| formula | symmetry | case | functional | result |
|---|---|---|---|---|
| In4GaPAs4 | Imm2 | -1.6% uniaxial strain along [010] | r2SCAN | lowest zone-center optical phonon frequency (negative if imaginary) 44.94 1/cm |
| NaCl-type GaTe | - | uniaxial strain ∥ [111]: -3% | PET-OMat-S (machine-learned potential) | lowest zone-center optical phonon frequency (negative if imaginary) 73.49 1/cm |
| RbK2TlBr4 | P2/m | +1.2% biaxial strain in the (001) plane | PBEsol | lowest zone-center optical phonon frequency (negative if imaginary) 29.89 1/cm; mean high-frequency relative permittivity 3.073; directionally averaged long-wavelength refractive index 1.753 |
| Sr3Na3AsSb2 | P-62m | - | vdW-DF2 | lowest zone-center optical phonon frequency (negative if imaginary) 78.15 1/cm |
| 2H-VS2 | P6_3/mmc | - | r2SCAN+D3(BJ) | lowest zone-center optical phonon frequency (negative if imaginary) 32.86 1/cm |
| GeAsSe | Pnna | - | PET-MAD-S 1.6+D3(BJ) (machine-learned potential) | lowest zone-center optical phonon frequency (negative if imaginary) 23.41 1/cm |
| PdCu4 | I4/m | - | HSE06 | lowest zone-center optical phonon frequency (negative if imaginary) 136.4 1/cm |
| PdNiTi4 | Cmmm | in the unit cell of Ti4PdAu | HSE06 | lowest zone-center optical phonon frequency (negative if imaginary) -101.3 1/cm |
| ordered CdSe0.25Te0.75 | Pm | - | Stillinger-Weber (force field) | lowest zone-center optical phonon frequency (negative if imaginary) 55.87 1/cm |
| PbNi4Sc | Cmmm | in the unit cell of ScNi4Ga | HSE03 | lowest zone-center optical phonon frequency (negative if imaginary) -80.00 1/cm |
| NbTa3CN3 | Pm | - | PET-OMAD-S (machine-learned potential) | lowest zone-center optical phonon frequency (negative if imaginary) 140.6 1/cm |
| AlCl3 | R-3 | P = 1.5 GPa | HSE06+D3 | lowest zone-center optical phonon frequency (negative if imaginary) 121.0 1/cm |
| Ga2La3 | I4/mmm | biaxial ε∥ = +3%, (001) plane | HSEsol | lowest zone-center optical phonon frequency (negative if imaginary) 38.31 1/cm |
| AlCuPdRh | F-43m | P = 3 GPa | HSE06 | lowest zone-center optical phonon frequency (negative if imaginary) 186.7 1/cm |
| AlNi2Mg | P4/mmm | uniaxial strain ∥ [110]: +2.25% | AM05 | lowest zone-center optical phonon frequency (negative if imaginary) 167.3 1/cm |
| Sn2Ge3C | P3m1 | - | HSE06 | lowest zone-center optical phonon frequency (negative if imaginary) 47.54 1/cm |